| formula | space group | theory | imaginary part of the interband dielectric function at 0.5 eV | imaginary part of the interband dielectric function at 0.75 eV | imaginary part of the interband dielectric function at 1 eV | imaginary part of the interband dielectric function at 1.25 eV | imaginary part of the interband dielectric function at 1.5 eV | imaginary part of the interband dielectric function at 2 eV |
|---|---|---|---|---|---|---|---|---|
| YPd4Au8 | I4/mmm | r²SCAN | 78 | 46 | 32 | 22 | 18 | 17 |